Simulation summary

Task: estimate the r²SCAN result for AgCu2Sb4 in R-3m.
Answer: unit cell volume (hexagonal axes, 21 atoms) 472.4 Å³

Task: estimate the r2SCAN+rVV10 result for ReTeS in F-43m.
Answer: unit cell volume 1023 Å³, number of formula units Z 16 and volume per atom 21.32 Å³

Task: estimate the PBE result for B3NAsSb in P3m1.
Answer: volume of the unit cell (Z = 1) 77.56 Å³

Q: What does PBEsol give for HgLa2O6Sn in P4/mmm?
A: The unit cell volume is 146.4 Å³ and the number of formula units Z is 1.

Q: What does r2SCAN+D3(BJ) give for C4H10N4Se2 in P2_1/c?
A: The conventional cell volume is 417.2 Å³, the number of formula units Z is 2 and the volume per atom is 10.43 Å³.

Task: estimate the r2SCAN+rVV10 result for C12H12Cl2CuN4O10 in P-1.
Answer: unit cell volume (Z = 1) 422.7 Å³

Q: What does PET-OMat-S+D3(BJ) (machine-learned potential) give for As3GaIn2 in P3m1?
A: The cell volume (Z = 1) is 160.3 Å³ and the volume per atom is 26.72 Å³.

Q: What does r²SCAN give for Au2Nb5 in I4/mmm?
A: The cell volume (14 atoms) is 249.8 Å³.

Task: estimate the r²SCAN result for BaGa4O8Sr in F-43m.
Answer: cell volume V (56 atoms) 727.3 Å³

Task: estimate the PET-OMat-S (machine-learned potential) result for NSc2SnTi in P4/mmm.
Answer: unit cell volume (Z = 1) 84.39 Å³

Task: estimate the r2SCAN+rVV10 result for C4K3Pt2Rb in P-3m1.
Answer: unit-cell volume 477.6 Å³, number of formula units Z 2 and volume per atom 23.88 Å³

Task: estimate the MACE-MPA-0 (machine-learned potential) result for La2Pd4Pt3 in Fmmm.
Answer: unit cell volume 700.8 Å³ and number of atoms in the cell 36

Task: estimate the PBEsol result for Ag5CoPd3Sn3 in P3m1.
Answer: cell volume V 201.1 Å³ and number of atoms in the cell 12

Q: What does MACE-MPA-0 (machine-learned potential) give for AsGa2InSb2 in P3m1?
A: The unit-cell volume is 179.8 Å³, the number of atoms in the cell is 6 and the volume per atom is 29.97 Å³.

Q: What does r2SCAN+D4 give for ClHfN in Pmmn?
A: The unit-cell volume is 117.3 Å³, the number of atoms in the cell is 6 and the volume per atom is 19.55 Å³.

Task: estimate the r²SCAN result for AlAsLaP in P-4m2.
Answer: cell volume 231.8 Å³, number of formula units Z 2 and volume per atom 28.97 Å³

Task: estimate the optB88-vdW result for CsRbSnI6 in F-43m.
Answer: conventional cell volume 1566 Å³, number of formula units Z 4 and volume per atom 43.50 Å³

Q: What does HSE06 give for NaBaP in P-62m?
A: The cell volume V (Z = 3) is 255.1 Å³.

Q: What does r2SCAN+rVV10 give for Rb8Zr6GeBr20 in Fm-3m?
A: The unit cell volume is 4561 Å³ and the number of atoms in the cell is 140.

Task: estimate the r²SCAN result for YTi2Ir2 in I4/mmm.
Answer: conventional cell volume (Z = 2) 191.9 Å³

Q: What does r²SCAN give for PtTe5 in Cmmm?
A: The unit cell volume is 377.9 Å³, the number of atoms in the cell is 12 and the volume per atom is 31.50 Å³.

Task: estimate the PBE0 result for titanite-type CaO5Si2 in C2/c.
Answer: volume of the conventional unit cell 321.3 Å³ and number of formula units Z 4

Task: estimate the rev-vdW-DF2 result for SSeTi in C2/m.
Answer: volume of the conventional unit cell 246.1 Å³, number of atoms in the cell 12 and volume per atom 20.51 Å³

Q: What does r2SCAN+rVV10 give for NbSi2Ti2 in P4/mbm?
A: The cell volume is 152.5 Å³ and the number of formula units Z is 2.

Q: What does r²SCAN give for La2Ni15Al2 in R-3m?
A: The volume of the conventional unit cell (hexagonal axes, 57 atoms) is 744.4 Å³.

Q: What does optPBE-vdW give for BeCl5CsMg in P1 (remark: doubtful: it relaxed to a cell whose proportions differ from the given one's by over 8%)?
A: The conventional cell volume (8 atoms) is 224.3 Å³.

Q: What does r²SCAN give for S3Ti2 in P2_1/m?
A: The conventional cell volume is 179.0 Å³, the number of formula units Z is 2 and the volume per atom is 17.90 Å³.

Task: estimate the r2SCAN+rVV10 result for CuMg2RhSb2 in I-42d.
Answer: cell volume V (Z = 4) 469.4 Å³

Q: What does r2SCAN+SOC give for InRh2Ti in Fm-3m?
A: The cell volume is 248.2 Å³, the number of formula units Z is 4 and the volume per atom is 15.52 Å³.

Q: What does EAM (force field) give for TiWTa2 in C2/c?
A: The cell volume V is 276.3 Å³ and the number of formula units Z is 4.

Task: estimate the MACE-MPA-0 (machine-learned potential) result for BCFeLu in P4mm.
Answer: unit cell volume 93.32 Å³ and number of formula units Z 2

Task: estimate the r²SCAN result for Mg4ZnSe5 in R3m.
Answer: unit-cell volume (hexagonal axes, 30 atoms) 766.6 Å³ and volume per atom 25.55 Å³